CrNi$_3$Rh$_4$ [Pmma] by r2SCAN meta-GGA => mean Bader basin volume V$_{Bader}$ of Cr 9.5 Å³, mean Bader basin volume V$_{Bader}$ of Ni 10.6 Å³, mean Bader basin volume V$_{Bader}$ of Rh 14.9 Å³
C$_4$H$_{10}$CaN$_8$O$_6$ [P$\bar{1}$] by r2SCAN+rVV10 => mean Bader basin volume V$_{Bader}$ of Ca 12.0 Å³, mean Bader basin volume V$_{Bader}$ of C 6.3 Å³, mean Bader basin volume V$_{Bader}$ of O 16.4 Å³, mean Bader basin volume V$_{Bader}$ of N 12.5 Å³, mean Bader basin volume V$_{Bader}$ of H 2.5 Å³
CaV(PO$_4$)$_2$ [C2/m] by r2SCAN+U => mean Bader basin volume V$_{Bader}$ of Ca 12.5 Å³, mean Bader basin volume V$_{Bader}$ of V 6.8 Å³, mean Bader basin volume V$_{Bader}$ of P 2.8 Å³, mean Bader basin volume V$_{Bader}$ of O 14.8 Å³
RbNiUSe$_3$ [Cmcm] by r2SCAN+rVV10 => mean Bader basin volume V$_{Bader}$ of Rb 27.1 Å³, mean Bader basin volume V$_{Bader}$ of Ni 14.3 Å³, mean Bader basin volume V$_{Bader}$ of U 20.1 Å³, mean Bader basin volume V$_{Bader}$ of Se 32.7 Å³
Hg$_6$Ge$_2$O$_7$ [C2/m] by r2SCAN meta-GGA => mean Bader basin volume V$_{Bader}$ of Hg 25.7 Å³, mean Bader basin volume V$_{Bader}$ of Ge 7.8 Å³, mean Bader basin volume V$_{Bader}$ of O 14.6 Å³
Sr$_2$YNbO$_6$ (strontium yttrium niobate) [Fm$\bar{3}$m] by r2SCAN meta-GGA => mean Bader basin volume V$_{Bader}$ of Sr 18.0 Å³, mean Bader basin volume V$_{Bader}$ of Y 11.4 Å³, mean Bader basin volume V$_{Bader}$ of Nb 8.6 Å³, mean Bader basin volume V$_{Bader}$ of O 14.9 Å³
AgTe$_2$Se$_4$ [P$\bar{1}$] by r2SCAN+rVV10 => mean Bader basin volume V$_{Bader}$ of Ag 18.9 Å³, mean Bader basin volume V$_{Bader}$ of Te 24.9 Å³, mean Bader basin volume V$_{Bader}$ of Se 29.6 Å³
TiNbC [R-3m] by r2SCAN meta-GGA => mean Bader basin volume V$_{Bader}$ of Ti 12.8 Å³, mean Bader basin volume V$_{Bader}$ of Nb 15.8 Å³, mean Bader basin volume V$_{Bader}$ of C 12.6 Å³
Na$_2$Bi(AsO$_4$)(CO$_3$) [P2$_1$/m] by r2SCAN meta-GGA => mean Bader basin volume V$_{Bader}$ of Na 9.2 Å³, mean Bader basin volume V$_{Bader}$ of Bi 19.3 Å³, mean Bader basin volume V$_{Bader}$ of C 3.5 Å³, mean Bader basin volume V$_{Bader}$ of As 8.0 Å³, mean Bader basin volume V$_{Bader}$ of O 17.2 Å³
C$_{10}$H$_{18}$Cl$_2$O$_2$ [P2$_1$] by r2SCAN+rVV10 => mean Bader basin volume V$_{Bader}$ of C 7.5 Å³, mean Bader basin volume V$_{Bader}$ of H 6.0 Å³, mean Bader basin volume V$_{Bader}$ of O 14.7 Å³, mean Bader basin volume V$_{Bader}$ of Cl 29.8 Å³
Sr$_2$Pt$_4$BiAs$_3$ [P$\bar{4}$m2] by r2SCAN meta-GGA => mean Bader basin volume V$_{Bader}$ of Sr 18.3 Å³, mean Bader basin volume V$_{Bader}$ of Pt 23.9 Å³, mean Bader basin volume V$_{Bader}$ of Bi 23.2 Å³, mean Bader basin volume V$_{Bader}$ of As 19.4 Å³
Lu3Cu3Ga8 [Immm] by r2SCAN meta-GGA => mean Bader basin volume V$_{Bader}$ of Lu 15.2 Å³, mean Bader basin volume V$_{Bader}$ of Cu 14.4 Å³, mean Bader basin volume V$_{Bader}$ of Ga 18.0 Å³
MgCo$_6$AsP$_3$ [Amm2] by r2SCAN meta-GGA => mean Bader basin volume V$_{Bader}$ of Mg 5.3 Å³, mean Bader basin volume V$_{Bader}$ of Co 10.4 Å³, mean Bader basin volume V$_{Bader}$ of As 16.8 Å³, mean Bader basin volume V$_{Bader}$ of P 14.1 Å³
La5RuAg4 [P4/mmm] by r2SCAN meta-GGA => mean Bader basin volume V$_{Bader}$ of La 24.1 Å³, mean Bader basin volume V$_{Bader}$ of Ru 27.2 Å³, mean Bader basin volume V$_{Bader}$ of Ag 29.6 Å³
UPd2Al3 [P6/mmm] by r2SCAN meta-GGA => mean Bader basin volume V$_{Bader}$ of U 22.1 Å³, mean Bader basin volume V$_{Bader}$ of Pd 24.5 Å³, mean Bader basin volume V$_{Bader}$ of Al 11.7 Å³
CaLaPd2Al4 [Amm2] by r2SCAN meta-GGA => mean Bader basin volume V$_{Bader}$ of Ca 14.8 Å³, mean Bader basin volume V$_{Bader}$ of La 23.7 Å³, mean Bader basin volume V$_{Bader}$ of Pd 32.6 Å³, mean Bader basin volume V$_{Bader}$ of Al 15.9 Å³
CuAg$_2$In$_4$ [C2/m] by r2SCAN meta-GGA => mean Bader basin volume V$_{Bader}$ of Cu 15.7 Å³, mean Bader basin volume V$_{Bader}$ of Ag 20.1 Å³, mean Bader basin volume V$_{Bader}$ of In 23.0 Å³
Sn$_4$AsTe$_2$S [P2/m] by r2SCAN+rVV10 => mean Bader basin volume V$_{Bader}$ of Sn 23.6 Å³, mean Bader basin volume V$_{Bader}$ of As 27.4 Å³, mean Bader basin volume V$_{Bader}$ of Te 35.2 Å³, mean Bader basin volume V$_{Bader}$ of S 26.4 Å³
Ce1 Na2 Pb3 Se6 [No. 12] by r2SCAN+rVV10 => mean Bader basin volume V$_{Bader}$ of Na 9.6 Å³, mean Bader basin volume V$_{Bader}$ of Pb 25.5 Å³, mean Bader basin volume V$_{Bader}$ of Ce 19.9 Å³, mean Bader basin volume V$_{Bader}$ of Se 35.6 Å³
Na$_4$SeO$_5$ [P$\bar{1}$] by r2SCAN meta-GGA => mean Bader basin volume V$_{Bader}$ of Na 8.2 Å³, mean Bader basin volume V$_{Bader}$ of Se 7.9 Å³, mean Bader basin volume V$_{Bader}$ of O 16.0 Å³
Y$_2$GeRuO$_8$ [C2] by r2SCAN meta-GGA => mean Bader basin volume V$_{Bader}$ of Y 11.9 Å³, mean Bader basin volume V$_{Bader}$ of Ge 7.2 Å³, mean Bader basin volume V$_{Bader}$ of Ru 9.8 Å³, mean Bader basin volume V$_{Bader}$ of O 12.6 Å³
Pd$_2$Cu$_5$Ag [I4/mmm] by r2SCAN meta-GGA => mean Bader basin volume V$_{Bader}$ of Pd 16.0 Å³, mean Bader basin volume V$_{Bader}$ of Cu 11.7 Å³, mean Bader basin volume V$_{Bader}$ of Ag 14.7 Å³
C$_{14}$H$_{11}$CrNO$_2$ [P$\bar{1}$] by r2SCAN+rVV10 => mean Bader basin volume V$_{Bader}$ of N 12.8 Å³, mean Bader basin volume V$_{Bader}$ of H 6.2 Å³, mean Bader basin volume V$_{Bader}$ of Cr 9.1 Å³, mean Bader basin volume V$_{Bader}$ of C 10.3 Å³, mean Bader basin volume V$_{Bader}$ of O 19.5 Å³
Au$_3$F$_8$ [P2$_1$/c] by r2SCAN+rVV10 => mean Bader basin volume V$_{Bader}$ of Au 17.0 Å³, mean Bader basin volume V$_{Bader}$ of F 12.9 Å³
Rb$_4$P$_3$ [Cmcm] by r2SCAN+rVV10 => mean Bader basin volume V$_{Bader}$ of Rb 29.7 Å³, mean Bader basin volume V$_{Bader}$ of P 36.9 Å³
Ca$_6$Ge$_2$N [P2$_1$/c] by r2SCAN meta-GGA => mean Bader basin volume V$_{Bader}$ of Ca 16.5 Å³, mean Bader basin volume V$_{Bader}$ of Ge 52.9 Å³, mean Bader basin volume V$_{Bader}$ of N 19.6 Å³
Sc5RuAg4 [P4/mmm] by r2SCAN meta-GGA => mean Bader basin volume V$_{Bader}$ of Sc 11.7 Å³, mean Bader basin volume V$_{Bader}$ of Ru 25.5 Å³, mean Bader basin volume V$_{Bader}$ of Ag 26.9 Å³
ZnV3O8 [Cm] by r2SCAN+U => mean Bader basin volume V$_{Bader}$ of Zn 8.9 Å³, mean Bader basin volume V$_{Bader}$ of V 6.7 Å³, mean Bader basin volume V$_{Bader}$ of O 13.4 Å³
Ca1 Ni1 S3 U1 [No. 63] by r2SCAN meta-GGA => mean Bader basin volume V$_{Bader}$ of Ca 13.7 Å³, mean Bader basin volume V$_{Bader}$ of Ni 12.9 Å³, mean Bader basin volume V$_{Bader}$ of U 19.3 Å³, mean Bader basin volume V$_{Bader}$ of S 25.2 Å³
La$_3$CuGa$_{10}$ [Pmmm] by r2SCAN meta-GGA => mean Bader basin volume V$_{Bader}$ of La 23.7 Å³, mean Bader basin volume V$_{Bader}$ of Cu 14.7 Å³, mean Bader basin volume V$_{Bader}$ of Ga 20.5 Å³
La$_2$GaSi [P2$_1$/m] by r2SCAN meta-GGA => mean Bader basin volume V$_{Bader}$ of La 26.2 Å³, mean Bader basin volume V$_{Bader}$ of Ga 26.9 Å³, mean Bader basin volume V$_{Bader}$ of Si 28.9 Å³
Sc$_{12}$Ni$_6$Pd [Im$\bar{3}$] by r2SCAN meta-GGA => mean Bader basin volume V$_{Bader}$ of Sc 13.9 Å³, mean Bader basin volume V$_{Bader}$ of Ni 23.8 Å³, mean Bader basin volume V$_{Bader}$ of Pd 38.1 Å³